DFT results

SnInAg$_2$ (space group #123)
functional: r2SCAN
real part of the dielectric constant at a wavelength of 633 nm: -23
imaginary permittivity ε″ at 633 nm: 15

CaRh2Zn2B (space group P4/mmm)
functional: HISS
calculated electronic band gap: 0.0 eV

Sc5HfRh6 (space group Cmmm)
functional: r2SCAN
interband ε$_2$ at 3 eV: 6.5
interband ε$_2$ at 5 eV: 14

ZnHf(SO4)3 (space group R3c), (11-20) surface, ending in 4 O over S and S, from the bulk band edges
functional: r2SCAN
surface electron affinity (EA): 4.5 eV

P-4m2 AlGaAs2(100) [zincblende (110)] on I-42d MgSiAs2(101)
functional: r²SCAN+rVV10
work of separation: 0.988 J/m^2
minimum atom–atom distance between film and substrate: 2.37 Å
interfacial dipole: 0.0587 eV

Zn$_3$RuY$_4$ (space group #123)
functional: PET-OMat-S (machine-learned potential)
lowest zone-center optical phonon frequency (negative if imaginary): 52.00 cm-1

BiBa$_3$NaO$_6$ (space group #167)
functional: r2SCAN
electric field gradient (EFG) V$_{zz}$ at oxygen nuclei: 8.79 ×10²¹ V/m²
EFG asymmetry (O): 0.07
absolute value of eQV_zz/h at the oxygen nucleus: 5.44 MHz
highest NQR transition frequency for O: 1.63 MHz

PuAc$_6$O$_{12}$ (space group #148)
functional: r²SCAN+U
VBM offset between the two spin channels: 0.29 eV
fully spin-polarised energy range at the bottom of the conduction band: 0.73 eV

Ag$_2$TeS$_3$ (space group #9), conduction-band electrons
functional: r²SCAN + SOC
thermopower at 300 K for a doping level of 1e+18 cm⁻³: -550 μV/K
thermopower at 300 K for a doping level of 1e+19 cm⁻³: -355 μV/K
thermopower at 300 K for a doping level of 1e+20 cm⁻³: -178 μV/K
thermopower at 300 K for a doping level of 1e+21 cm⁻³: -51 μV/K

Au$_7$Ca$_2$Ge (space group #115)
functional: r2SCAN
real part of the dielectric constant at a wavelength of 633 nm: -8.9
imaginary permittivity ε″ at 633 nm: 11

RuTa$_2$Ge$_2$ (space group #127), lattice fixed to that of Hf$_2$RuGe$_2$
functional: PBEsol
calculated electronic band gap: 0.0 eV

PtSiSb (space group #14)
functional: r2SCAN
m$_e$* (DOS): 1.3 m₀
effective density of states for electrons at T = 300 K: 3.5e+19 per cm³
gap to the next-higher conduction band: 0.00 eV
m$_h$: 0.28 m₀
DOS effective mass m*$_{DOS}$ (holes): 0.66 m₀
300 K effective density of valence-band states N$_V$: 1.4e+19 per cm³